Simulation summary

Q: What does DFT-r2SCAN give for a KTb2CuS4(130) slab (Cmcm, no. 63)?
A: The surface energy γ is 0.51 J/m2.

Task: estimate the DFT-r2SCAN result for the (103) surface of MgIn2S4 (I-42m).
Answer: surface energy γ 0.57 J/m2

Q: What does r²SCAN+rVV10 give for a ZnGa2TeSe3(010) slab (P1, no. 1)?
A: The surface energy γ is 0.56 J/m2.

Task: estimate the DFT-r2SCAN result for the (010) surface of AuSn2 (Pbca) (ending in Sn over Au).
Answer: surface energy γ 0.66 J/m2

Q: What does r²SCAN+U give for the (211) surface of Mn3(AsO4)2 (P4332) (remark: may be polar)?
A: The surface energy γ is 1.02 J/m2.

Task: estimate the DFT-r2SCAN result for a Sb6O7(SO4)2(100) slab (Ccc2, no. 37) (top layer O, then O, S, SbO, O, O, O, Sb, Sb and O).
Answer: surface energy γ 0.32 J/m2

Task: estimate the r²SCAN+rVV10 result for a ZrGe8Si3Se24(110) slab (C2, no. 5) (remark: perhaps lowered by a distortion).
Answer: surface energy γ 0.59 J/m2

Task: estimate the DFT-r2SCAN result for a LaScTeO6(10-10) slab (P-31c, no. 163) (top layer Sc (out of ScTe), then 2 O, 2 O, Te (out of ScTe) and 2 O).
Answer: surface energy γ 1.27 J/m2

Q: What does r²SCAN+rVV10 give for the (11-21) surface of YbCd2Sb2 (P-3m1) (ending in Cd over Sb)?
A: The surface energy γ is 0.79 J/m2.

Task: estimate the DFT-r2SCAN result for a PtPd2Ag6(100) slab (C2/m, no. 12) (8.4 Å thick).
Answer: surface energy γ 1.31 J/m2

Task: estimate the DFT-r2SCAN result for a Ti4Nb3Mo2(22-1) slab (P-1, no. 2).
Answer: surface energy γ 2.22 J/m2

Q: What does r²SCAN+rVV10 give for a LaGaTe2(11-2) slab (P21/m, no. 11)?
A: The surface energy γ is 0.61 J/m2.

Task: estimate the r²SCAN+rVV10 result for a cobalt(III) oxide hydroxide(01-18) slab (R3m, no. 160) (nonmagnetic calculation) (remark: may be polar).
Answer: surface energy γ 1.53 J/m2

Q: What does r²SCAN+rVV10 give for a chalcopyrite BeGeAs2(114) slab (remark: may be polar)?
A: The surface energy γ is 1.18 J/m2.

Task: estimate the DFT-r2SCAN result for a SnIrO4(100) slab (Cmmm, no. 65).
Answer: surface energy γ 1.19 J/m2

Task: estimate the N12 result for a ScPd4Au5(001) slab (P-1, no. 2) (18.2 Å thick) (remark: doubtful: it includes the strain energy of another functional's geometry).
Answer: surface energy γ 1.28 J/m2